{"formula": "LiLuNiSn", "sg": "F-43m, #216", "xc": "HSE06", "volume of the conventional unit cell (16 atoms) [Å³]": 266.8, "volume per atom [Å³]": 16.68}
{"formula": "LiOsWO6", "sg": "R3", "xc": "HSE06", "volume of the conventional unit cell (hexagonal axes) [Å³]": 299.4, "number of formula units Z": 3, "volume per atom [Å³]": 11.09}
{"formula": "C46H44N6S2", "sg": "P-1, #2", "xc": "r2SCAN+D3(BJ)", "volume of the conventional unit cell [Å³]": 933.3, "number of formula units Z": 1}
{"formula": "ThMgNi2Bi2", "sg": "P-4m2, #115", "xc": "r2SCAN+rVV10", "volume of the conventional unit cell (6 atoms) [Å³]": 135.5}